Formula  Space group  Case  Functional  Thermopower at 600 K for a doping level of 1e+18 cm⁻³ [uV/K]  Thermopower at 600 K for a doping level of 1e+19 cm⁻³ [uV/K]  Thermopower at 600 K for a doping level of 1e+20 cm⁻³ [uV/K]  Thermopower at 600 K for a doping level of 1e+21 cm⁻³ [uV/K]
AlPSe2S2  P222  electron carriers  r2SCAN + spin-orbit coupling  -660  -462  -270  -100